First-principles data

Sc4N2Se3 (space group C2/m) / r2SCAN / mean phonon frequency ⟨ω⟩ for Sc atoms 239 cm^-1 / mean phonon frequency ⟨ω⟩ for N atoms 485 cm^-1 / mean phonon frequency ⟨ω⟩ for Se atoms 143 cm^-1
Sr2ScAu4Ga3 (space group P-4m2) / r2SCAN / Vzz(Sr) 2.32 ×10²¹ V/m² / EFG asymmetry (Sr) 0.48 / Sr NQCC (absolute value) 17.1 MHz / maximum strontium nuclear quadrupole resonance (NQR) frequency 2.80 MHz / Vzz(Sc) 2.32 ×10²¹ V/m² / EFG asymmetry (Sc) 0.00
Rb2Bi2(SeO3)3F2 (space group Cm) / r2SCAN / enthalpy of formation -1.51 eV/atom
Y4Al4O11 (space group P1) / r2SCAN / maximum Pockels coefficient r_max 2.36 pm/V / maximum electro-optic figure of merit n³r 21.9 pm/V / largest n³r divided by the dielectric constant along the field 1.24 pm/V
tantalum carbide (100) [Fm-3m]/arsenic trisulfide (010) [P2_1/c] interface / r²SCAN+rVV10 (remark: this method failed a lab check: work of separation) / ideal work of separation 0.805 J m⁻²
gold(I) bromide (001) [P4_2/ncm]/silicon nitride (10-10) [P6_3/m] interface / r²SCAN+rVV10 / ideal work of separation 0.375 J m⁻² / shortest interatomic distance across the interface 2.23 angstrom / dipole potential step across the interface -1.00 eV
Cs3Ca2NpSe6 (space group C2/m), Np-237 Moessbauer spectrometry / r²SCAN+rVV10 / Np Mössbauer isomer shift with respect to NpAl2 -13 mm/s
Ca5Pd2Ge (space group I4/mcm) / r2SCAN / DOS at the Fermi level 0.51 per eV per atom
Hf4CoPd5Sn4 (space group P-42m) / r2SCAN / enthalpy of formation -0.63 eV/atom
MnCr2Se2S2 (space group F-43m) / r2SCAN / effective valence band density of states (300 K) 4e+20 per cm³ / spacing between the uppermost valence band and the next one of like spin 0.00 eV / absolute energy difference between the majority- and minority-spin VBMs 0.39 eV
Zn2AsI (space group I-42d) / HSE06 / magnetic moment 0.00 Bohr magnetons per atom
SrMg2ZnF8 (space group Cmmm) / r2SCAN / elastic constant C44 14.5 GPa / elastic constant C55 51.7 GPa / elastic constant C66 14.0 GPa